Computed values

CeCr4Am3O12 (space group Pm) | r2SCAN+U | cell volume V 229.8 Å³ | number of atoms in the cell 20 | volume per atom 11.49 Å³
monoclinic ZnWSe₄ (space group P2/c, no. 13) | AM05 | volume of the conventional unit cell (12 atoms) 270.4 Å³ | volume per atom 22.53 Å³
tetragonal sodium niobate (NaNbO₃) (space group P4mm, no. 99) | DFT (PBEsol) | volume of the unit cell (5 atoms) 61.79 Å³
monoclinic Cs₂RbKF₄ (space group P2/m, no. 10) | PBEsol+D3(BJ) | cell volume 178.8 Å³ | number of formula units Z 1